Simulation summary

Within r2SCAN, Li2Cu5AsCl (P4/nmm) is found to have a formation energy from the elements of -0.57 eV per atom.

orthorhombic PdS2 (Pbca) was studied in r²SCAN + spin-orbit coupling (remark: The undoped crystal's own electrons and holes change the coefficient by 10 μV/K or more up to 10¹⁹ per cm³ at 300 K, up to 10²⁰ at 600 K and up to 10²⁰ at 900 K, and the second set's often at heavier doping and lower temperature too. Those values, of which some even have their sign reversed, hang on the gap, and on giving electrons and holes the same relaxation time. r2SCAN usually makes a gap too narrow. HSE06 gives these bands a gap of 0.86 eV), where its σa/τ (undoped, 300 K) equals 0.49 ×10¹⁸ per Ω m s, its σa/τ (undoped, 600 K) equals 2.5 ×10¹⁸ per Ω m s, its σa/τ (undoped, 900 K) equals 5.6 ×10¹⁸ per Ω m s, its intrinsic electrical conductivity in the b direction divided by the relaxation time at 300 K equals 0.78 ×10¹⁸ per Ω m s, its intrinsic electrical conductivity in the b direction divided by the relaxation time at 600 K equals 4.1 ×10¹⁸ per Ω m s and its intrinsic electrical conductivity in the b direction divided by the relaxation time at 900 K equals 8.8 ×10¹⁸ per Ω m s.

Within r²SCAN+rVV10, orthorhombic Cr2S2IBr (No. 25) (at 600 kelvin) is found to have a third- to second-order force ratio F3/F2 in percent at classical thermal displacements of 23, a percent of heat-carrying phonon scattering due to four-phonon processes of 18 and a wave-like tunneling share of κL in percent of 3.

Ca3Al2O6 (R-3) was studied in r²SCAN+rVV10, where its formation energy from the elements equals -3.26 eV per atom. Experiment gives Ca3Al2O6 (Pa-3) a formation enthalpy of -3587.8 kJ/mol (298.15 K).

rhombohedral ZnMn2SnO6 (No. 146) (at 300 kelvin) was studied in r²SCAN+U, where its lattice thermal conductivity κL equals 5.8 W/m·K, its lattice thermal conductivity without isotope scattering equals 5.9 W/m·K, its lattice thermal conductivity at a grain size of 100 nm equals 3.6 W/m·K, its lattice component of thermal diffusivity equals 2.0 mm²/s, its CV equals 2.96 MJ/(m³ K) and its specific-heat-weighted anharmonic phonon linewidth in percent of frequency equals 2.1.

Sr3Fe2GeO9 (P-3m1) was studied in r²SCAN+U, where its iron site moment equals 3.54 μB.

CaLa4Pt4 (I4/m) was studied in r2SCAN, where its avg. Bader vol. (Ca) equals 18.8 Å^3, its avg. Bader vol. (La) equals 25.6 Å^3 and its avg. Bader vol. (Pt) equals 36.3 Å^3.

Within r2SCAN, the 119Sn Mössbauer spectrum of Ti5Sn2N3 (R-3m) is found to have a Sn isomer shift relative to CaSnO3 or SnO2 of 1.97 mm/s, a Sn quadrupole splitting of 2.22 mm/s, a Sn-site Vzz of -26.8 ×10²¹ V/m² and an EFG asymmetry parameter η at the Sn site of 0.00.

PtAuZn6 (C2/m) was studied in r2SCAN, where its imaginary part of the dielectric constant due to interband transitions at 3 eV equals 13 and its imaginary part of the dielectric constant due to interband transitions at 5 eV equals 5.2.

Within r2SCAN, a neutral P-on-Zn antisite defect in tetragonal Zn2PBr (No. 115) (supercell of 32 atoms) is found to have a net spin magnetization integrated over the cell of 1 μB and a largest single-site spin moment (m_max) of 0.367 μB.

P42/mnm MgH2(110) on C2/c Ba2ZnO3(010) was studied in r²SCAN+rVV10, where its ideal work of separation (W_sep) equals 0.30 J m-2, its shortest distance across the interface equals 2.94 Å and its interface dipole potential equals 0.46 eV.

Within r2SCAN, tetragonal FeRh2Ir (No. 119) is found to have a Fe 3d orbital occupancy per atom of 6.5, a centroid of the occupied Fe 3d PDOS (EF = 0) of -3.53 eV, a Rh 4d orbital occupancy per atom of 8.2, a centroid of the occupied Rh 4d PDOS (EF = 0) of -3.15 eV, an Ir 5d orbital occupancy per atom of 7.9 and a centroid of the occupied Ir 5d PDOS (EF = 0) of -3.35 eV.

Within r2SCAN, amorphous Ni0.44Pt0.16Au0.15P0.25 (remark: a learned potential made the glass) is found to have an isochoric specific heat capacity from harmonic phonons at 100 K of 0.158 J g⁻¹ K⁻¹, an isochoric specific heat capacity from harmonic phonons at 150 K of 0.199 J g⁻¹ K⁻¹, an isochoric specific heat capacity from harmonic phonons at 200 K of 0.222 J g⁻¹ K⁻¹, an isochoric specific heat capacity from harmonic phonons at 250 K of 0.235 J g⁻¹ K⁻¹, an isochoric specific heat capacity from harmonic phonons at 300 K of 0.243 J g⁻¹ K⁻¹ and an isochoric specific heat capacity from harmonic phonons at 400 K of 0.252 J g⁻¹ K⁻¹.

Within PBEsol, a Hf-for-Ca substitution in monoclinic Ba2SrCa (No. 8) (1 in every 9 substituted) (remark: doubtful: a missing or small moment may come from starting with too little spin, or none) is found to have an electronic DOS in a window of about ±0.4 eV centered on the Fermi energy of 1.534 states/eV per atom.

Within r²SCAN+rVV10, triclinic C10H9N3O2 (No. 2) is found to have an effective mass of electrons of 5.00 m0.

tetragonal YbClF (No. 129) was studied in r2SCAN, where its effective mass of electrons equals 0.61 m0.

Within PBEsol, rhombohedral Cu3VSe3Te (No. 160) is found to have a lowest ω_opt(Γ) (< 0 if imaginary) of 69.36 cm-1.

Within r2SCAN, HfCuZnSn (Pmmm) is found to have a density of states at the Fermi energy including spin-orbit interaction of 0.30 per eV per atom.

Within r2SCAN, tetragonal V2CuGa (No. 123) is found to have a d ln μ/d ln V of the magnetic moment μ of 2.08 and a K of 141 GPa.

Within HSE06, Mg on Na's site in Na2Ba2UO2S4 (P-1) (remark: further charges may be stable) is found to have a (+1/0) defect level above the top of the valence band of 1.18 eV and a (+1/0) defect level below the bottom of the conduction band of 1.37 eV.

InB2P3 (P3m1) was studied in r2SCAN, where its mass density equals 3.962 g/cm^3, its mean distance to the closest neighbouring atom equals 2.051 Å, its lattice constant a equals 3.143 Å, its c equals 11.24 Å and its avg. NN distance at the In site (4 neighbors) equals 3.025 Å.

orthorhombic Hf2ZnB2 (No. 65) was studied in r2SCAN, where its modulus of rigidity equals 137 GPa, its Young modulus equals 325 GPa, its Poisson ratio equals 0.19, its mass density equals 11.3 g/cm^3, its K equals 169 GPa and its elastic anisotropy index Aᵁ equals 0.77.

Within r²SCAN+rVV10, rhombohedral CaAg3Te3 (No. 148) is found to have a ratio of absorption cross-section to particle volume for a small sphere suspended in water at wavelengths of 400 to 700 nm of 0.77 μm²/μm³ and a ratio of absorption cross-section to particle volume for a small sphere suspended in water at wavelengths of 700 to 1350 nm of 18 μm²/μm³.

Within r²SCAN+rVV10, BiSeI (Pnma) (at 600 K) is found to have a frequency at which the normalised accumulated lattice thermal conductivity reaches 50% of 29 cm-1 and a frequency at which the normalised accumulated lattice thermal conductivity reaches 90% of 81 cm-1.